GaTi4N3 (P63/mmc) was studied in r²SCAN, where its relative increase in electrical resistivity with temperature at room temperature equals 0.45 % per K, its electrical resistivity at 77 K equals 3.3 μΩ·cm, its electrical resistivity ρ at room temperature of a 8 nm wire oriented along the most favourable of the three axes equals 100 μΩ·cm, its electronic mean free path λ at room temperature weighted by contribution to the current equals 11 nm, its Drude relaxation time at room temperature equals 36 fs and its electronic thermal conductivity LσT at room temperature (Wiedemann–Franz) equals 15 W/(m K).
PbInCl3 (R-3) was studied in r2SCAN+rVV10, where its average volume per atom equals 30 Å³ per atom.
alpha-BBO (BaB2O4) was studied in r²SCAN, where its total magnetic moment per atom equals 0.0 μB/atom.
Within r2SCAN with HSE06 band edges, a nitrogen-on-aluminum antisite defect in YAl7N8 (Cm) (Wyckoff position 4b at (0.25, 0.26, 0.51)) (remark: further charges may be stable) is found to have an E_ZPL (hole capture, initial charge -1) of 2.47 eV, a structural relaxation energy after a defect of charge -1 captures a hole of 0.47 eV, an average vibrational quantum for hole capture by a center of charge -1 of 140 meV, a classical activation energy for non-radiative capture of a hole by the defect with charge -1 of 2.09 eV, an emission peak energy for radiative hole capture in charge state -1 of 1.99 eV and a FWHM at room temperature of the luminescence from hole capture by a centre of charge -1 of 0.61 eV.
Within r²SCAN, Ni12Sn3Si (P4/mmm) is found to have a number of electrons in occupied 3p states per Si atom of 3.0 and a normalized first moment of the occupied Si 3p projected density of states about E_F of -5.04 eV.
Within r²SCAN, a vacant tungsten site adjacent to a hydrogen interstitial in 2H-WSe2 (remark: at or just beyond a band edge in HSE06) is found to have a (2-/3-) CTL above the VBM of 1.27 eV.
Within GGA-PBEsol, a (11-20) film of ScCuO2 (about 10 Å thick, with Al for the outermost Sc) is found to have an ionization potential (IP) of 5.2 eV.
NaC6O2Br4 (P21/c) was studied in r2SCAN+rVV10, where its average Bader volume per Na atom equals 9.3 Å3, its average Bader volume per C atom equals 8.4 Å3, its average Bader volume per O atom equals 17.3 Å3 and its average Bader volume per Br atom equals 32.7 Å3.